Calculated properties

HfMoS2Te2 [P-6m2, no. 187] | r2SCAN+rVV10 | unit-cell volume (Z = 1) 134.3 Å³
LaPrCr2O6 [Pmc21, no. 26] | r2SCAN+rVV10 | unit cell volume 231.6 Å³ | number of atoms in the cell 20 | volume per atom 11.58 Å³
YAl3N4 [I-42m] | r²SCAN | volume of the conventional unit cell (16 atoms) 192.9 Å³ | volume per atom 12.05 Å³
B1 rubidium bromide | r²SCAN | cell volume 332.2 Å³ | number of formula units Z 4
Ag5Sn [R32, no. 155] | r²SCAN | unit cell volume (hexagonal axes, Z = 3) 328.2 Å³
Co3Ti2Si [P-3m1, no. 164] | GGA-PBEsol | cell volume 71.31 Å³ | number of atoms in the cell 6
Li4Si7O16 [Fmm2, no. 42] | r2SCAN+rVV10 | unit cell volume 2955 Å³ | number of formula units Z 8 | volume per atom 13.68 Å³
silver indium disulfide [P3m1, no. 156] | GGA-PBEsol | cell volume V (Z = 1) 96.46 Å³ | volume per atom 24.12 Å³
Au [Fm-3m] | GGA-PBEsol | unit cell volume 67.89 Å³ | number of atoms in the cell 4
Na2LiAsSe4 [I-4] | PET-OMat-S (machine-learned potential) | unit cell volume (Z = 2) 423.3 Å³ | volume per atom 26.46 Å³
Ho6Ni2Ga [Immm, no. 71] | r²SCAN | unit cell volume 858.2 Å³ | number of formula units Z 4 | volume per atom 23.84 Å³
BaPbO3 [R-3] | r²SCAN | cell volume V (hexagonal axes) 524.6 Å³ | number of formula units Z 6
Ga2Al3PBi4 [R3m, no. 160] | GGA-PBEsol | volume of the conventional unit cell (hexagonal axes) 879.1 Å³ | number of formula units Z 3 | volume per atom 29.30 Å³
zinc-blende tantalum(III) nitride | DFT-LDA (remark: doubtful) | conventional cell volume (8 atoms) 102.0 Å³
epsilon-zirconium(II) hydride | GGA-PBEsol | unit cell volume (Z = 2) 53.48 Å³
GaTi17O36 [I-4m2, no. 119] | r²SCAN | volume of the conventional unit cell 1231 Å³ | number of atoms in the cell 108 | volume per atom 11.40 Å³